{"compound": "ZnCN2", "space_group": "R-3m", "method": "PBEsol", "remark": "doubtful: two programs disagree under PBEsol", "lattice thermal conductivity perpendicular to the c axis at 300 K [W/(m·K)]": 4.201, "c-axis component of the lattice thermal conductivity tensor at 300 K [W/(m·K)]": 6.648}